First-principles data

ordered VIrGe0.5Si0.5 (Pm, no. 6) was studied in r²SCAN, where its energy above the convex hull equals 30 meV atom⁻¹, its cohesive energy equals 6.01 eV per atom, its ρ equals 10.23 g/cc and its E_form (SOC) equals -0.646 eV per atom.
Within r2SCAN+rVV10, Sn2GaNaBr6 (R3, no. 146) is found to have an energy above the convex hull of 93 meV atom⁻¹, a cohesive energy of 2.91 eV per atom, a ρ of 3.99 g/cc and an E_form (SOC) of -0.903 eV per atom.
In2SrCl8 (P2/c, no. 13) was studied in r2SCAN+rVV10, where its energy above the convex hull equals 76 meV atom⁻¹, its cohesive energy equals 3.40 eV per atom and its ρ equals 3.10 g/cc.
CaMoF5 (C2/c) was studied in r2SCAN+U, where its energy above the convex hull equals 32 meV atom⁻¹ and its ρ equals 3.45 g/cc.
Sr2NF (I41/amd, no. 141) was studied in r²SCAN, where its energy above the convex hull equals 17 meV atom⁻¹, its cohesive energy equals 4.37 eV per atom and its ρ equals 4.57 g/cc.
UMn2K3Se6 (C2/m, no. 12) was studied in r2SCAN+rVV10, where its energy above the convex hull equals 18 meV atom⁻¹, its cohesive energy equals 3.97 eV per atom, its ρ equals 4.95 g/cc and its E_form (SOC) equals -1.320 eV per atom.
C18H16 (C2/c, no. 15) was studied in r2SCAN+rVV10, where its energy above the convex hull equals 133 meV atom⁻¹, its cohesive energy equals 5.20 eV per atom and its ρ equals 1.34 g/cc.
Within r²SCAN, CuKP2S5 (P21/c, no. 14) is found to have an energy above the convex hull of 0.0 meV atom⁻¹, a cohesive energy of 3.52 eV per atom and a ρ of 2.58 g/cc.